Computed values

H at an interstitial site (H_i) in Mg21Ta10N30 (P-1) was studied in r2SCAN, where its relaxation volume Ω_rel of an interstitial hydrogen atom equals 0.1 Å^3 and its Δμ_tot of the cell upon incorporation of a single H atom equals 0.00 μ_B.